[r²SCAN] Mg₃Nb₂O₈ (magnesium niobium oxide) (Cmce): isochoric heat capacity (50 K) = 23 J/(mol K), isochoric heat capacity (100 K) = 86 J/(mol K), isochoric heat capacity (200 K) = 186 J/(mol K), isochoric heat capacity (298 K) = 239 J/(mol K), isochoric heat capacity (600 K) = 296 J/(mol K), isochoric heat capacity (1000 K) = 313 J/(mol K)
[r2SCAN+rVV10] BaP₁₅ (barium phosphide) (P1̄): isochoric heat capacity (50 K) = 77 J/(mol K), isochoric heat capacity (100 K) = 166 J/(mol K), isochoric heat capacity (200 K) = 290 J/(mol K), isochoric heat capacity (298 K) = 341 J/(mol K), isochoric heat capacity (600 K) = 382 J/(mol K), isochoric heat capacity (1000 K) = 394 J/(mol K)
[r²SCAN] TlBS₃ (P2₁/c): isochoric heat capacity (50 K) = 39.0 J/(mol K), isochoric heat capacity (100 K) = 59.0 J/(mol K), isochoric heat capacity (200 K) = 86.0 J/(mol K), isochoric heat capacity (298 K) = 101.0 J/(mol K), isochoric heat capacity (600 K) = 117.0 J/(mol K), isochoric heat capacity (1000 K) = 122.0 J/(mol K)
[r²SCAN] BaMnSi2S6 (C2/c): isochoric heat capacity (50 K) = 57 J/(mol K), isochoric heat capacity (100 K) = 125 J/(mol K), isochoric heat capacity (200 K) = 191 J/(mol K), isochoric heat capacity (298 K) = 217 J/(mol K), isochoric heat capacity (600 K) = 240 J/(mol K), isochoric heat capacity (1000 K) = 246 J/(mol K)
[r2SCAN+rVV10] silver indium ditelluride (AgInTe2) (P4̄m2): isochoric heat capacity (50 K) = 52.8 J/(mol K), isochoric heat capacity (100 K) = 81.2 J/(mol K), isochoric heat capacity (200 K) = 94.4 J/(mol K), isochoric heat capacity (298 K) = 97.2 J/(mol K), isochoric heat capacity (600 K) = 99.2 J/(mol K), isochoric heat capacity (1000 K) = 99.6 J/(mol K)
[r²SCAN] Lu2S3 (R-3c): isochoric heat capacity (50 K) = 36.0 J/(mol K), isochoric heat capacity (100 K) = 73.5 J/(mol K), isochoric heat capacity (200 K) = 106.0 J/(mol K), isochoric heat capacity (298 K) = 115.5 J/(mol K), isochoric heat capacity (600 K) = 122.5 J/(mol K), isochoric heat capacity (1000 K) = 124.0 J/(mol K)
[r2SCAN+rVV10] AgCd₂InS₄ (silver cadmium indium sulfide) (Cm): isochoric heat capacity (50 K) = 73.6 J/(mol K), isochoric heat capacity (100 K) = 121.6 J/(mol K), isochoric heat capacity (200 K) = 169.6 J/(mol K), isochoric heat capacity (298 K) = 184.8 J/(mol K), isochoric heat capacity (600 K) = 196.0 J/(mol K), isochoric heat capacity (1000 K) = 198.4 J/(mol K)
[r²SCAN] Sr₃GaRhO₆ (strontium gallium rhodium oxide) (R3̄c): isochoric heat capacity (50 K) = 38 J/(mol K), isochoric heat capacity (100 K) = 107 J/(mol K), isochoric heat capacity (200 K) = 188 J/(mol K), isochoric heat capacity (298 K) = 226 J/(mol K), isochoric heat capacity (600 K) = 260 J/(mol K), isochoric heat capacity (1000 K) = 268 J/(mol K)
[r²SCAN] CuGaRhO₄ (copper gallium rhodium oxide) (P4₁22): isochoric heat capacity (50 K) = 18.9 J/(mol K), isochoric heat capacity (100 K) = 50.4 J/(mol K), isochoric heat capacity (200 K) = 102.9 J/(mol K), isochoric heat capacity (298 K) = 133.0 J/(mol K), isochoric heat capacity (600 K) = 162.4 J/(mol K), isochoric heat capacity (1000 K) = 170.1 J/(mol K)
[r2SCAN+rVV10] BiIn₂S₄ (bismuth indium sulfide) (P4/nnc): isochoric heat capacity (50 K) = 58.8 J/(mol K), isochoric heat capacity (100 K) = 104.3 J/(mol K), isochoric heat capacity (200 K) = 147.7 J/(mol K), isochoric heat capacity (298 K) = 161.0 J/(mol K), isochoric heat capacity (600 K) = 170.8 J/(mol K), isochoric heat capacity (1000 K) = 173.6 J/(mol K)
[r²SCAN] ZnSn2F6 (P21/c): isochoric heat capacity (50 K) = 64.8 J/(mol K), isochoric heat capacity (100 K) = 117.0 J/(mol K), isochoric heat capacity (200 K) = 176.4 J/(mol K), isochoric heat capacity (298 K) = 198.9 J/(mol K), isochoric heat capacity (600 K) = 217.8 J/(mol K), isochoric heat capacity (1000 K) = 222.3 J/(mol K)
[r²SCAN] ZrIn3 (I4/mmm): isochoric heat capacity (50 K) = 44.8 J/(mol K), isochoric heat capacity (100 K) = 78.0 J/(mol K), isochoric heat capacity (200 K) = 93.6 J/(mol K), isochoric heat capacity (298 K) = 96.8 J/(mol K), isochoric heat capacity (600 K) = 99.2 J/(mol K), isochoric heat capacity (1000 K) = 99.6 J/(mol K)
[r2SCAN+U] LaCoIrO₆ (lanthanum cobalt iridium oxide) (P312): isochoric heat capacity (50 K) = 29.7 J/(mol K), isochoric heat capacity (100 K) = 67.5 J/(mol K), isochoric heat capacity (200 K) = 130.5 J/(mol K), isochoric heat capacity (298 K) = 168.3 J/(mol K), isochoric heat capacity (600 K) = 207.0 J/(mol K), isochoric heat capacity (1000 K) = 217.8 J/(mol K)
[r²SCAN] A15 trivanadium silicide (V3Si): isochoric heat capacity (50 K) = 10.8 J/(mol K), isochoric heat capacity (100 K) = 44.0 J/(mol K), isochoric heat capacity (200 K) = 78.0 J/(mol K), isochoric heat capacity (298 K) = 88.8 J/(mol K), isochoric heat capacity (600 K) = 96.8 J/(mol K), isochoric heat capacity (1000 K) = 98.8 J/(mol K); vs expt.: heat capacity = 90.8 J/(mol K) (298.15 K)
[r2SCAN+U] Sm₂Mo₂O₇ (samarium molybdenum oxide) (I4₁/a): isochoric heat capacity (50 K) = 36 J/(mol K), isochoric heat capacity (100 K) = 92 J/(mol K), isochoric heat capacity (200 K) = 174 J/(mol K), isochoric heat capacity (298 K) = 216 J/(mol K), isochoric heat capacity (600 K) = 256 J/(mol K), isochoric heat capacity (1000 K) = 267 J/(mol K)
[r²SCAN] CaSnO3 (R-3): isochoric heat capacity (50 K) = 11.5 J/(mol K), isochoric heat capacity (100 K) = 37.0 J/(mol K), isochoric heat capacity (200 K) = 77.0 J/(mol K), isochoric heat capacity (298 K) = 97.0 J/(mol K), isochoric heat capacity (600 K) = 116.5 J/(mol K), isochoric heat capacity (1000 K) = 121.5 J/(mol K)